Computed values

- PbHg3Te4 (P-43m): r2SCAN0 cell volume 303.2 Å³, number of atoms in the cell 8
- NiAs-type SnCu (No. 194): GGA-PBEsol cell volume 73.14 Å³, number of formula units Z 2, volume per atom 18.28 Å³
- rhombohedral VCo$_{3}$GeSi$_{3}$ (No. 146): GGA-PBE cell volume (hexagonal axes, 24 atoms) 289.3 Å³, volume per atom 12.05 Å³
- rhombohedral ordered Mg$_{0.25}$Cd$_{0.25}$Hg$_{0.5}$Te (No. 160): PET-MAD-S 1.6+D3(BJ) (machine-learned potential) cell volume (hexagonal axes, 24 atoms) 823.8 Å³
- orthorhombic Sc$_{2}$Fe$_{2}$Zn (No. 71): r²SCAN cell volume (10 atoms) 166.2 Å³
- rhombohedral ordered Ga$_{0.6}$Al$_{0.4}$P$_{0.2}$Sb$_{0.8}$ (No. 160): HSE06 cell volume (hexagonal axes, 30 atoms) 820.9 Å³, volume per atom 27.36 Å³
- trigonal RuB$_{144}$O$_{23}$ (No. 156): r²SCAN cell volume 1235 Å³, number of atoms in the cell 168
- rhombohedral ThNF (thorium nitride fluoride) (No. 166): SevenNet-0 (machine-learned potential) cell volume (hexagonal axes) 284.6 Å³, number of atoms in the cell 18
- triclinic Li$_{7}$Al (No. 2): HISS cell volume (8 atoms) 149.4 Å³
- cubic KTl$_{2}$ScF$_{6}$ (No. 225): r²SCAN cell volume 728.8 Å³, number of atoms in the cell 40
- rock-salt yttrium mononitride: r²SCAN cell volume (8 atoms) 117.4 Å³
- Zr6Ta3IrRh2 (Cmmm): r2SCAN+D3(BJ) cell volume 447.9 Å³, number of atoms in the cell 24
- YCo3NiSn6 (Cm): MACE-MPA-0 (machine-learned potential) cell volume (Z = 2) 422.3 Å³, volume per atom 19.19 Å³
- cubic Mg$_{4}$RhPd$_{3}$ (No. 229): r²SCAN cell volume 245.1 Å³, number of atoms in the cell 16
- double perovskite NaBa$_{2}$ReO$_{6}$: GGA-PBEsol cell volume 570.0 Å³, number of atoms in the cell 40, volume per atom 14.25 Å³
- tetragonal Mg$_{5}$RhCu (No. 123): AM05 cell volume 132.5 Å³, number of atoms in the cell 7